Calculated properties

According to hybrid DFT (HSE06), TmHO in #216 (remark: 4f levels left out) has a calculated E_g of 5.1 eV.
According to hybrid DFT (HSE06), KCuF5 in Imma has a highest Cu on-site moment magnitude within atom-centered spheres of 0.59 μB.
At the DFT (r2SCAN) level, the (110) facet of Ba9Ge4O in #87 (top layer Ba, then Ge) shows a Δz of surface Ba (positive away from the slab center) of -0.34 Å.
At the DFT (r2SCAN) level, La2PdPt3As4 in P-4m2 shows a D(E_F) of 0.26 per eV per atom.
According to r2SCAN+U, LiInUCl6 in #163 has an n-type DOS effective mass of 16 m_0, a conduction band effective density of states N_c at 300 K of 1.6e+21 cm^-3, an energy distance to the next-lowest conduction band with the same spin orientation of 0.00 eV, an energy offset to the CBM of the other spin channel of 0.93 eV, an effective hole mass of 1.4 m_0 and a density-of-states mass m_d* for holes of 0.79 m_0.
According to r2SCAN0, spinel Sn3N4 in Fd-3m has a second-order elastic constant C33 of 320 GPa, a second-order elastic constant C44 of 157 GPa and a second-order elastic constant C66 of 157 GPa.
According to DFT (r2SCAN), LiCrS2 in P-3m1 has a maximum phonon frequency of 437 cm⁻¹, a phonon band center of 254 cm⁻¹, a Debye temperature Θ_D based on the mean phonon frequency ⟨ω⟩ of 487 K, a largest phonon band gap of 0 cm⁻¹, a vibrational zero-point energy of 47.2 meV/atom and a constant-volume specific heat capacity at 298 K of 0.711 J/(g K).
According to r2SCAN+rVV10, CsNa2Cd2Cl7 in #139 has a V_zz at the Cs nucleus of -1.77 ×10²¹ V/m², a Cs-site field-gradient asymmetry parameter of 0.00, a size of the Cs NMR quadrupolar coupling C_Q of 0.147 MHz, a highest pure quadrupole resonance frequency of cesium of 0.031 MHz, a V_zz at the Na nucleus of 0.185 ×10²¹ V/m² and a Na-site field-gradient asymmetry parameter of 0.00.
At the DFT (r2SCAN) level, SrIrIn in #62 shows a calculated E_g of 0.0 eV.
At the r2SCAN+U+rVV10 level, RbMn2Br6 in #12 shows an electron band mass of 30.00 m_0.
At the DFT (r2SCAN) level, Ho2Cr2C3 in C2/m shows a number of 5d electrons per holmium atom in filled states of 2.0, a number of 3d electrons per chromium atom in filled states of 5.0, an occupied Cr 3d band centre relative to E_F of -2.77 eV, a number of 2p electrons per carbon atom in filled states of 3.2 and an occupied C 2p band centre relative to E_F of -3.62 eV.
According to DFT (r2SCAN), LaCoIrGe2 in #119 has an average atomic basin volume of lanthanum from Bader analysis of 20.9 Å^3, an average atomic basin volume of cobalt from Bader analysis of 13.8 Å^3, an average atomic basin volume of iridium from Bader analysis of 21.8 Å^3 and an average atomic basin volume of germanium from Bader analysis of 17.4 Å^3.